Simulation summary

MACE-MPA-0 (machine-learned potential) gives GaAlO3 (space group R-3c) a conventional cell volume (hexagonal axes) of 284.4 Å³ and a number of formula units Z of 6.
r2SCAN+rVV10 gives trigonal MgHg<sub>2</sub>Cl<sub>2</sub> (space group P-3m1, trigonal) a volume of the unit cell (Z = 1) of 128.8 Å³.
r2SCAN meta-GGA predicts that Hg3SSe2 (space group P3m1) has a cell volume (12 atoms) of 341.8 Å³.
r2SCAN meta-GGA gives MgZnTi2O6 (space group R3) a cell volume (hexagonal axes) of 308.1 Å³, a number of atoms in the cell of 30 and a volume per atom of 10.27 Å³.
HSEsol predicts that monoclinic In<sub>2</sub>Ga<sub>5</sub>Sb<sub>4</sub>As<sub>3</sub> (space group Cm, monoclinic) has a volume of the unit cell of 756.1 Å³ and a number of formula units Z of 2.
r2SCAN+U gives orthorhombic Li<sub>11</sub>Co<sub>6</sub>O<sub>18</sub> (space group Fdd2, orthorhombic) a cell volume V (280 atoms) of 2279 Å³ and a volume per atom of 8.140 Å³.
r2SCAN meta-GGA gives Sr2Ni3CuGe2 (space group P3m1) a conventional cell volume (8 atoms) of 154.6 Å³.
r2SCAN meta-GGA gives orthorhombic Sr<sub>4</sub>PdPt<sub>3</sub> (space group Pmm2, orthorhombic) a unit cell volume of 212.4 Å³, a number of formula units Z of 1 and a volume per atom of 26.55 Å³.
DFT (PBE) predicts that hexagonal Ca<sub>2</sub>Sc<sub>2</sub>CAs<sub>2</sub> (space group P-6m2, hexagonal) has a unit-cell volume of 164.5 Å³ and a number of formula units Z of 1.
DFT (PBEsol) gives BeCdGeS2O2 (space group C2) a volume of the unit cell (14 atoms) of 219.5 Å³.
r2SCAN meta-GGA predicts that monoclinic Ta<sub>8</sub>Ni<sub>8</sub>GeSi<sub>7</sub> (space group Pm, monoclinic) has a unit-cell volume of 322.1 Å³ and a number of atoms in the cell of 24.
DFT (PBEsol) predicts that cubic MoZn<sub>6</sub> (space group Fm-3m, cubic) has a conventional cell volume of 435.5 Å³ and a number of atoms in the cell of 28.
r2SCAN meta-GGA gives MgCoNi2N (space group P4/mmm) a volume of the unit cell of 54.17 Å³ and a number of formula units Z of 1.
r2SCAN meta-GGA gives rhombohedral W<sub>2</sub>Co<sub>3</sub>Ni<sub>3</sub> (space group R32, rhombohedral) a cell volume V (hexagonal axes, Z = 3) of 279.6 Å³.
PET-MAD-S 1.6 (machine-learned potential) predicts that trigonal Cu<sub>2</sub>ClI (space group P3m1, trigonal) has a conventional cell volume (4 atoms) of 93.18 Å³ and a volume per atom of 23.29 Å³.
HSE06 hybrid DFT gives tetragonal ZnIn<sub>2</sub>SnN<sub>4</sub> (space group I-42m, tetragonal) a conventional cell volume (Z = 2) of 231.6 Å³.